Simulation summary

Within DFT (PBEsol), fluorite-type Al2Cu (Fm-3m, #225) is found to have a volume of the conventional unit cell of 187.8 Å³ and a number of atoms in the cell of 12. Ca6GeN6Si (R3, #146) was studied in vdW-DF3-opt2, where its volume of the conventional unit cell (hexagonal axes) equals 656.7 Å³ and its number of formula units Z equals 3.